{"compound": "monoclinic TlHF2", "space_group": "C2/m", "method": "r²SCAN", "cell volume V [Å³]": 154.1, "number of formula units Z": 2}
{"compound": "tetragonal KSrNb2O6", "space_group": "P4/mmm", "method": "r²SCAN", "cell volume V [Å³]": 129.5, "number of atoms in the cell": 10}
{"compound": "rhombohedral HgTl4P4Te", "space_group": "R3m", "method": "GGA-PBEsol", "cell volume V (hexagonal axes, Z = 3) [Å³]": 856.0}
{"compound": "monoclinic Li2MgGeSe2S2", "space_group": "C2", "method": "B3PW91", "cell volume V (Z = 2) [Å³]": 365.6, "volume per atom [Å³]": 22.85}